Calculations on Rh2IrPd (R-3m) with r2SCAN yield a mean Bader atomic volume of rhodium of 13.8 Å3, a mean Bader atomic volume of iridium of 14.5 Å3 and a mean Bader atomic volume of palladium of 14.4 Å3.